Computed values

[DFT-PBEsol] lutetium zirconium tantalum nitride (Lu2ZrTaN4) in No. 10: volume of the conventional unit cell (8 atoms) = 94.90 Å³
[PET-OMAD-S+D3(BJ) (machine-learned potential)] cesium yttrium cadmium bromide (CsYCdBr6) in No. 149 (remark: doubtful: it relaxed to a cell whose proportions differ from the given one's by over 8%): volume of the conventional unit cell (Z = 1) = 322.3 Å³
[r²SCAN+rVV10] Ti4Co2Al3Ga3 in I4/mmm: volume of the conventional unit cell (24 atoms) = 341.0 Å³
[DFT-PBEsol] Mg3ZnCd2S3Se3 in Cm: volume of the conventional unit cell (Z = 2) = 584.9 Å³
[DFT-PBEsol] Ag5FCl4 in No. 139: volume of the conventional unit cell (20 atoms) = 407.2 Å³
[DFT-r2SCAN] platinum lead sulfide (Pt3Pb2S2) in No. 166: volume of the conventional unit cell (hexagonal axes) = 459.3 Å³, number of formula units Z = 3
[DFT-r2SCAN] K3Ge2Nb3O13 in P-62m: volume of the conventional unit cell = 578.3 Å³, number of atoms in the cell = 42
[DFT-r2SCAN] RuCo5Cu2 in Immm: volume of the conventional unit cell = 186.0 Å³, number of formula units Z = 2, volume per atom = 11.62 Å³
[MACE-MPA-0 (machine-learned potential)] europium nickel antimonide (EuNi4Sb2) in No. 136: volume of the conventional unit cell = 237.3 Å³, number of atoms in the cell = 14
[DFT-r2SCAN] calcium nickel boride (CaNi4B) in No. 191: volume of the conventional unit cell (12 atoms) = 146.4 Å³
[PBE+D3(BJ)] In4ClI3 in No. 156: volume of the conventional unit cell (8 atoms) = 295.6 Å³
[DFT-PBEsol] AuIn2Sb2 in P-1: volume of the conventional unit cell (Z = 2) = 245.7 Å³
[DFT-r2SCAN] V2S3 (vanadium(III) sulfide) in No. 2: volume of the conventional unit cell (Z = 2) = 172.4 Å³
[DFT-r2SCAN] In2Al5P7 in P3: volume of the conventional unit cell (28 atoms) = 612.6 Å³
[DFT-PBEsol] ZrAu2Al in P63/mmc: volume of the conventional unit cell (Z = 2) = 145.0 Å³
[DFT-PBEsol] tin silicide (Sn3Si7) in No. 119: volume of the conventional unit cell = 475.4 Å³, number of formula units Z = 2, volume per atom = 23.77 Å³
[DFT-PBEsol] Y2Co4Si3P in P4mm: volume of the conventional unit cell = 139.6 Å³, number of formula units Z = 1
[PET-OMat-S (machine-learned potential)] lead tin sulfide (Pb5Sn3S8) in No. 25: volume of the conventional unit cell (Z = 1) = 421.0 Å³
[DFT-PBEsol] intermetallic YHfZr2 in No. 65: volume of the conventional unit cell = 188.5 Å³, number of atoms in the cell = 8, volume per atom = 23.56 Å³
[r²SCAN+rVV10] cesium sodium titanium selenide (Cs2Na2TiSe4) in No. 132: volume of the conventional unit cell = 617.9 Å³, number of formula units Z = 2
[r²SCAN+D3(BJ)-ATM] MgZnSe2 in Pmc21: volume of the conventional unit cell (8 atoms) = 193.7 Å³, volume per atom = 24.21 Å³
[DFT-PBE] lithium platinum sulfide (Li6PtS2) in No. 71: volume of the conventional unit cell (Z = 2) = 292.5 Å³
[r²SCAN+SOC] Pb3Cd2S3Se2 in No. 166: volume of the conventional unit cell (hexagonal axes, 30 atoms) = 748.0 Å³
[DFT-r2SCAN] BiTeF in No. 129: volume of the conventional unit cell = 135.2 Å³, number of atoms in the cell = 6
[DFT-PBEsol] Ag2GeS2Te in No. 44: volume of the conventional unit cell (Z = 2) = 292.3 Å³
[DFT-r2SCAN] Ba2AgP2O8 in No. 12: volume of the conventional unit cell = 433.9 Å³, number of atoms in the cell = 26
[DFT-r2SCAN] Al2CO (aluminum monoxycarbide) in No. 115: volume of the conventional unit cell = 44.37 Å³, number of atoms in the cell = 4
[SevenNet-l3i5 (machine-learned potential)] CdGa2O4 (cadmium gallate) in No. 9: volume of the conventional unit cell = 391.2 Å³, number of atoms in the cell = 28
[DFT-r2SCAN] Ge7Se6Te in No. 12: volume of the conventional unit cell = 639.3 Å³, number of formula units Z = 2
[SevenNet-0 (machine-learned potential)] barium tin ruthenium oxide (Ba3SnRu2O9) in No. 164: volume of the conventional unit cell = 209.2 Å³, number of formula units Z = 1
[r²SCANh] Ni2In-type strontium hydride: volume of the conventional unit cell (6 atoms) = 83.16 Å³
[DFT-r2SCAN] RuSrTeO6 in No. 149: volume of the conventional unit cell (9 atoms) = 127.5 Å³, volume per atom = 14.17 Å³